Calculated properties

compound	symmetry	theory	result
lanthanum platinum gallium oxide (La3PtGa5O14)	#150	r²SCAN	elastic constant (C11) 188 GPa; elastic constant (C12) 113 GPa; elastic constant (C13) 110 GPa; elastic constant (C33) 258 GPa; elastic constant (C44) 48.2 GPa; elastic constant (C14) -7.7 GPa
KMnF4	P21/c	r2SCAN+U	elastic constant (C11) 62.0 GPa; elastic constant (C12) 19.0 GPa; elastic constant (C13) 22.8 GPa; elastic constant (C22) 100 GPa; elastic constant (C23) 19.0 GPa; elastic constant (C33) 114 GPa
LaScFe2Ge2C	#8	r²SCAN	elastic constant (C46) 8.5 GPa
C8H8Ag2N6O11Zn	#2	r2SCAN+rVV10	elastic constant (C44) 14.6 GPa; elastic constant (C55) 9.7 GPa; elastic constant (C66) 14.8 GPa; elastic constant (C14) -6.2 GPa; elastic constant (C15) -4.5 GPa; elastic constant (C16) -7.0 GPa
calcium gold fluoride (CaAu2F12)	#5	r2SCAN+rVV10 and r2SCAN	elastic constant (C44) 7.9 GPa; elastic constant (C55) 12.3 GPa; elastic constant (C66) 6.5 GPa; elastic constant (C15) 3.5 GPa; elastic constant (C25) -4.5 GPa; elastic constant (C35) -2.3 GPa
lanthanum manganese gallium sulfide (La3MnGaS7)	#173	r2SCAN and HSE06	elastic constant (C11) 109 GPa; elastic constant (C12) 37.2 GPa; elastic constant (C13) 47.2 GPa; elastic constant (C33) 68.1 GPa; elastic constant (C44) 36.0 GPa
C6H13NO4	#13	r2SCAN+rVV10	elastic constant (C11) 33.0 GPa; elastic constant (C12) 12.5 GPa; elastic constant (C13) 21.2 GPa; elastic constant (C22) 18.3 GPa; elastic constant (C23) 13.2 GPa; elastic constant (C33) 54.0 GPa
LaIr2GeSi	I4mm	r²SCAN	elastic constant (C11) 296 GPa; elastic constant (C12) 119 GPa; elastic constant (C13) 88.4 GPa; elastic constant (C33) 195 GPa; elastic constant (C44) 105 GPa; elastic constant (C66) 131 GPa
magnesium ruthenium oxide (MgRu2O8)	#1	r2SCAN+rVV10	elastic constant (C11) 39.4 GPa; elastic constant (C12) 19.0 GPa; elastic constant (C13) 3.3 GPa; elastic constant (C22) 47.9 GPa; elastic constant (C23) 5.9 GPa; elastic constant (C33) 24.4 GPa
Y6TiBi2	P-62m	r2SCAN+rVV10	elastic constant (C11) 101 GPa; elastic constant (C12) 37.4 GPa; elastic constant (C13) 39.2 GPa; elastic constant (C33) 72.9 GPa; elastic constant (C44) 43.0 GPa
AuBO3	#14	r2SCAN+rVV10	elastic constant (C44) 115 GPa; elastic constant (C55) 36.3 GPa; elastic constant (C66) 29.5 GPa; elastic constant (C15) -12.1 GPa; elastic constant (C25) -44.8 GPa; elastic constant (C35) -59.6 GPa
thallium copper selenide (TlCu3Se2)	#12	r²SCAN	elastic constant (C46) 4.7 GPa
scandium indium fluoride (ScIn2F6)	#2	r²SCAN	elastic constant (C24) 2.6 GPa; elastic constant (C25) -0.5 GPa; elastic constant (C26) -16.1 GPa; elastic constant (C34) -3.8 GPa; elastic constant (C35) 0.4 GPa; elastic constant (C36) -12.6 GPa
α-zirconium chloronitride	#59	r2SCAN+rVV10	elastic constant (C11) 191 GPa; elastic constant (C12) 56.5 GPa; elastic constant (C13) 14.0 GPa; elastic constant (C22) 172 GPa; elastic constant (C23) 15.6 GPa; elastic constant (C33) 28.1 GPa
BiSb2Te3	#164	r2SCAN+rVV10	elastic constant (C11) 77.9 GPa; elastic constant (C12) 20.8 GPa; elastic constant (C13) 21.6 GPa; elastic constant (C33) 34.2 GPa; elastic constant (C44) 25.5 GPa; elastic constant (C14) 13.7 GPa
La5Se5S2	#12	r2SCAN+rVV10	elastic constant (C46) -4.2 GPa
Ti-Ni-Ru-Al compound TiNiRuAl	#216	r²SCAN	elastic constant (C11) 276 GPa; elastic constant (C12) 158 GPa; elastic constant (C44) 117 GPa
manganese phosphide (Mn3P4)	#12	r²SCAN	elastic constant (C11) 288 GPa; elastic constant (C12) 33.3 GPa; elastic constant (C13) 33.8 GPa; elastic constant (C22) 133 GPa; elastic constant (C23) 48.0 GPa; elastic constant (C33) 227 GPa
Y3VO6	Cmc21	r2SCAN+U	elastic constant (C44) 56.2 GPa; elastic constant (C55) 60.0 GPa; elastic constant (C66) 46.7 GPa
La2RhPt3Al4	P-4m2	r²SCAN	elastic constant (C11) 164 GPa; elastic constant (C12) 111 GPa; elastic constant (C13) 107 GPa; elastic constant (C33) 164 GPa; elastic constant (C44) 47.6 GPa; elastic constant (C66) 27.3 GPa
Ti2WPt	P4/mmm	r²SCAN	elastic constant (C11) 273 GPa; elastic constant (C12) 210 GPa; elastic constant (C13) 143 GPa; elastic constant (C33) 330 GPa; elastic constant (C44) 70.4 GPa; elastic constant (C66) 78.7 GPa
Ir-Al compound Ir7Al	#225	r²SCAN	elastic constant (C11) 552 GPa; elastic constant (C12) 240 GPa; elastic constant (C44) 242 GPa
tantalum vanadium carbide (TaV5C6)	#12	r²SCAN	elastic constant (C11) 599 GPa; elastic constant (C12) 154 GPa; elastic constant (C13) 170 GPa; elastic constant (C22) 580 GPa; elastic constant (C23) 161 GPa; elastic constant (C33) 587 GPa
thorium iridium germanide (ThIr2Ge2)	#129	r²SCAN	elastic constant (C11) 276 GPa; elastic constant (C12) 132 GPa; elastic constant (C13) 153 GPa; elastic constant (C33) 277 GPa; elastic constant (C44) 78.2 GPa; elastic constant (C66) 64.1 GPa